* monoclinic Tl<sub>5</sub>Sb<sub>2</sub>Br<sub>12</sub> [C2/m, #12]: r²SCAN+rVV10 energy above hull 85 meV/atom, cohesive energy 2.58 eV/atom, density 5.70 g/cm³, formation energy with spin-orbit coupling -0.683 eV/atom